formula & symmetry & theory & result \\
\hline
Ge$_3$STe$_2$ & I4/mmm & LDA & unit-cell volume 279.5 Å³; number of atoms in the cell 12 \\
TaVTi$_4$Ga$_2$ & I4/mmm & PBEsol & cell volume V (Z = 2) 246.9 Å³; volume per atom 15.43 Å³ \\
Ga3AsSb2 & P3m1 & CHGNet 0.3.0 (machine-learned potential) & unit-cell volume 166.0 Å³; number of atoms in the cell 6; volume per atom 27.67 Å³ \\
Sr3In5 & Cmcm & r2SCAN & unit cell volume 1003 Å³; number of atoms in the cell 32 \\
Be$_2$C & P6$_3$mc & r2SCANh & cell volume 403.2 Å³; number of formula units Z 20; volume per atom 6.720 Å³ \\
Au5Sn & R32 & MACE-MPA-0 (machine-learned potential) & conventional cell volume (hexagonal axes) 342.2 Å³; number of atoms in the cell 18; volume per atom 19.01 Å³ \\
YAuSi & P63mc & HSE06 & cell volume 121.9 Å³; number of formula units Z 2; volume per atom 20.31 Å³ \\
HfWSi & P3m1 & vdW-DF2 & unit-cell volume (Z = 1) 56.89 Å³ \\
Nd$_{12}$C$_6$I$_{17}$ & C2/c & r2SCAN+rVV10 & cell volume (140 atoms) 4675 Å³ \\
Hg$_2$Re$_3$O$_{12}$ & P$\bar{3}$ & r2SCAN & unit cell volume (Z = 2) 765.0 Å³; volume per atom 22.50 Å³ \\
SiSn & Imm2 & PBE & conventional cell volume 235.0 Å³; number of formula units Z 4 \\
Fe$_5$Ni & Cmmm & r2SCAN & unit cell volume 139.4 Å³; number of formula units Z 2; volume per atom 11.62 Å³ \\
ZnSiSbAs & I2$_1$2$_1$2$_1$ & PET-OMAD-S (machine-learned potential) & conventional cell volume (Z = 4) 386.2 Å³ \\
Cu$_2$AgIn$_3$ & Cm & r2SCAN & volume of the conventional unit cell 2976 Å³; number of atoms in the cell 156 \\
MoRuAl & P$\bar{6}$m2 & PBEsol & cell volume V 43.11 Å³; number of atoms in the cell 3 \\
beta-NaN$_3$ & - & r2SCANh & volume of the conventional unit cell (hexagonal axes, 12 atoms) 171.6 Å³; volume per atom 14.30 Å³ \\
InGa$_2$P$_3$ & Imm2 & PBEsol & unit cell volume 260.6 Å³; number of atoms in the cell 12 \\
SrLa2MnO6 & P21 & r2SCAN+U & unit cell volume 586.4 Å³; number of formula units Z 4 \\
Tl$_2$PdO$_2$ & Immm & MACE-MPA-0 (machine-learned potential) & volume of the conventional unit cell 180.3 Å³; number of atoms in the cell 10 \\
MgSnN2 & I-42d & r2SCAN & conventional cell volume (Z = 4) 223.2 Å³ \\
Dy5AuTl4 & P4/mmm & PBEsol & volume of the conventional unit cell 250.9 Å³; number of atoms in the cell 10 \\
Cs$_2$PdClBr$_3$ & Amm2 & SevenNet-0 (machine-learned potential) & unit cell volume 607.2 Å³; number of formula units Z 2; volume per atom 43.37 Å³ \\
Ag$_3$SbS$_4$ & Pmn2$_1$ & r2SCAN & volume of the unit cell (Z = 2) 387.4 Å³ \\
ZrTi$_3$Si$_4$ & Pmm2 & PET-OMAD-S (machine-learned potential) & unit cell volume (8 atoms) 121.2 Å³ \\